Calculated properties

crystal  symmetry  method  result
cubic Sr2BiInO6  Pn-3, no. 201  DFT (r2SCAN)  distance to the convex hull 30 meV/atom; cohesion energy 4.66 eV/atom; mass per unit volume 6.90 g/cm3; formation energy per atom including spin-orbit coupling -2.077 eV/atom
tetragonal Ni2FeSi  P4/mmm, no. 123  DFT (r2SCAN)  unscreened intraband plasma energy 1.75 eV; lowest principal unscreened plasma frequency 1.30 eV; lowest bulk plasmon energy 19.62 eV; plasmonic figure of merit −ε′/ε″ at 633 nm 0.14; solar absorptance at zero transmittance 37 %; light transmittance τv of a 10 nm layer 14 %